First-principles data

[r²SCAN] GaAl2P3 (space group P3m1), -2.4% biaxial strain in the (0001) plane: lowest zone-center optical phonon frequency (negative if imaginary) = 88.44 cm⁻¹, lattice thermal conductivity at 300 K, averaged over x, y and z = 55.44 W/mK, κL perpendicular to c at 300 K = 62.61 W/mK, c-axis component of the lattice thermal conductivity tensor at 300 K = 41.10 W/mK, isotopically pure lattice thermal conductivity κ_pure at 300 K, averaged over x, y and z = 57.05 W/mK
[GGA-PBEsol] KAuO2 (space group Cmcm), +1.5% biaxial strain in the (001) plane, other dimensions held: lowest zone-center optical phonon frequency (negative if imaginary) = 78.66 cm⁻¹, relative permittivity εr (electronic contribution, averaged over directions) = 3.502, directionally averaged long-wavelength refractive index = 1.871